DFT results

[PBEsol+DMFT] Hf3MnRu2 (P4/mmm): Sommerfeld coefficient γ = 14.550 mJ/(mol K²)
[r²SCAN] AgMgO₂ (silver magnesium oxide) (No. 65): energy above the ground-state hull = 75 meV atom⁻¹, energy of cohesion = 4.06 eV per atom, electronic DOS g(EF) = 0.12 per eV per atom, bare electronic specific heat coefficient γ = 1.12 mJ/(mol K²), D_calc = 5.77 g/cm3
[r²SCAN] TaNbCo6 (Pmm2): energy above the ground-state hull = 37 meV atom⁻¹, energy of cohesion = 5.39 eV per atom, electronic DOS g(EF) = 0.73 per eV per atom, bare electronic specific heat coefficient γ = 13.68 mJ/(mol K²), D_calc = 10.49 g/cm3, spin-orbit-corrected formation energy per atom = -0.049 eV per atom
[r2SCAN+rVV10] a-Si₀.₆₂Ge₀.₂₄B₀.₁₄O₁.₉₃ (remark: a learned potential made the glass): vibrational entropy at 300 K = 1.82 k_B per atom, vibrational zero-point energy = 102 meV atom⁻¹
[r²SCAN] U₂Ni₂₁B₆ (uranium nickel boride) (No. 225): energy above the ground-state hull = 0.0 meV atom⁻¹, energy of cohesion = 5.33 eV per atom, electronic DOS g(EF) = 0.77 per eV per atom, bare electronic specific heat coefficient γ = 52.8 mJ/(mol K²), D_calc = 10.04 g/cm3, spin-orbit-corrected formation energy per atom = -0.321 eV per atom
[r2SCAN+U] cubic quadruple perovskite CdMn₇O₁₂: energy above the ground-state hull = 30 meV atom⁻¹, electronic DOS g(EF) = 0.12 per eV per atom, bare electronic specific heat coefficient γ = 5.8 mJ/(mol K²), D_calc = 5.68 g/cm3
[r²SCAN] Ni-Pd compound Ni₄Pd (No. 71): energy above the ground-state hull = 42 meV atom⁻¹, energy of cohesion = 4.51 eV per atom, electronic DOS g(EF) = 1.20 per eV per atom, bare electronic specific heat coefficient γ = 14.20 mJ/(mol K²), D_calc = 9.84 g/cm3
[r2SCAN+rVV10] FrBr2 (I4/mmm): constant-volume heat capacity at 50 K = 54.0 J/(mol K), constant-volume heat capacity at 100 K = 67.5 J/(mol K), constant-volume heat capacity at 200 K = 72.6 J/(mol K), constant-volume heat capacity at 298 K = 73.8 J/(mol K), constant-volume heat capacity at 600 K = 74.7 J/(mol K), constant-volume heat capacity at 1000 K = 74.7 J/(mol K)
[PET-OMAD-S (machine-learned potential)] As4 Ga6 P1 Sb1 (No. 25): lowest zone-centre optic mode frequency (negative when imaginary) = 46.83 cm-1, average linear CTE at 300 K = 5.255 ×10⁻⁶ K⁻¹, overall Grueneisen parameter (T = 300 K) = 0.593, isobaric heat capacity Cp at T = 300 K = 279.5 J/(mol K), third-law entropy at 298.15 K = 412.9 J/(mol K)
[r²SCAN] CaGa (Cmcm): energy above the ground-state hull = 0.0 meV atom⁻¹, energy of cohesion = 3.00 eV per atom, electronic DOS g(EF) = 0.44 per eV per atom, bare electronic specific heat coefficient γ = 2.10 mJ/(mol K²), D_calc = 3.54 g/cm3
[PET-OMat, by thermodynamic integration] Nb3NiSi3 (C2/m): melting point predicted by a universal machine-learning interatomic potential = 1752 K, heat of fusion by a universal potential = 186.9 kJ/mol, volume change on melting (universal potential) = 4.3 %
[r²SCAN] CuMg2(AsO4)2 (P-1): constant-volume heat capacity at 50 K = 30 J/(mol K), constant-volume heat capacity at 100 K = 91 J/(mol K), constant-volume heat capacity at 200 K = 181 J/(mol K), constant-volume heat capacity at 298 K = 231 J/(mol K), constant-volume heat capacity at 600 K = 292 J/(mol K), constant-volume heat capacity at 1000 K = 312 J/(mol K)
[r²SCAN] Y-Sc-Zn compound YScZn₄ (No. 191): energy above the ground-state hull = 0.0 meV atom⁻¹, energy of cohesion = 2.78 eV per atom, electronic DOS g(EF) = 0.48 per eV per atom, bare electronic specific heat coefficient γ = 6.84 mJ/(mol K²), D_calc = 5.90 g/cm3
[r²SCAN] MnCu4Au (F-43m): energy above the ground-state hull = 58 meV atom⁻¹, energy of cohesion = 3.76 eV per atom, electronic DOS g(EF) = 0.39 per eV per atom, bare electronic specific heat coefficient γ = 5.46 mJ/(mol K²), D_calc = 10.6 g/cm3, spin-orbit-corrected formation energy per atom = -0.063 eV per atom
[PBEsol+DMFT] Fe₄AlSi₃ (iron aluminum silicide) (No. 123), (100) in-plane biaxial strain of -1.6%: Sommerfeld coefficient γ = 8.864 mJ/(mol K²)
[r²SCAN] CsHS2O7 (P-1): vibrational entropy S_vib at T = 50 K = 48 J/(mol K), vibrational entropy S_vib at T = 100 K = 101 J/(mol K), vibrational entropy S_vib at T = 200 K = 180 J/(mol K), vibrational entropy S_vib at T = 298 K = 241 J/(mol K), vibrational entropy S_vib at T = 600 K = 378 J/(mol K), vibrational entropy S_vib at T = 1000 K = 499 J/(mol K)